DFT results

B20 CoSi, Pb as a dilute alloying solute by r2SCAN meta-GGA -> solution energy of Pb relative to its pure element 3.71 eV, solution energy of Pb at the solubility limit 3.71 eV, relaxation volume of the Pb solute 13.3 Å³